Computed values

crystal & space group & theory & result \\
\hline
NaTl$_{3}$Mn$_{2}$Br$_{9}$ & P-3m1, No. 164 & r²SCAN+U+rVV10 & magnetic moment at the Mn site 4.28 Bohr magnetons \\
SnHf2SiO8 & C2/m & MS-PBEl & hole conductivity effective mass (directional harmonic mean) 1.917 m0 \\